Calculated properties

Task: estimate the PBE0 result for the oxygen vacancy (V_O) in bixbyite scandium(III) oxide (remark: at or just beyond a band edge in HSE06).
Answer: transition level above valence band (-1/-2) 6.13 eV and transition level below conduction band (-1/-2) 0.33 eV

Task: estimate the r2SCAN result for Sn2MoSe2Te4 (P3m1).
Answer: density of states within about 0.2 eV of the Fermi level 0.455 states/eV per atom

Q: What does PBEsol + SOC give for La3Sn7 (Cmmm)?
A: The resistivity rise at 300 K is 0.34 % per K, the resistivity at 77 K is 12 μΩ cm, the resistivity of 8nm wire along best of three axes at 300 K is 60 μΩ cm, the current weighted mean free path at 300 K is 4.1 nm, the Drude lifetime at 300 K is 6.9 fs and the electronic thermal conductivity by Wiedemann Franz at 300 K is 13 W/(m K).

Task: estimate the r2SCAN result for Ag5Au (Amm2).
Answer: mean Bader charge (Ag) 0.06 e and mean Bader charge (Au) -0.30 e